We ran r2SCAN+rVV10 with HSE06 band edges on an orthorhombic BiInO3 (010)/orthorhombic PbZrO3 (100) junction and found that its valence-band offset (BiInO3 minus PbZrO3) is -1.18 eV.

We ran r2SCAN+rVV10 with HSE06 band edges on a 4H SiC (11-20)/hexagonal CdSe (11-20) junction and found that its valence-band offset (SiC minus CdSe) is -0.45 eV and its conduction-band offset (SiC minus CdSe) is 1.23 eV.